[PBE+U] FeBi2O4 [P4/ncc]: total magnetic moment per formula unit = 0.00 μ_B
[PBE+U] Eu3Ag6Pb5 [Pmmn] (remark: another spin order may be lower): total magnetic moment per formula unit = 21.62 μ_B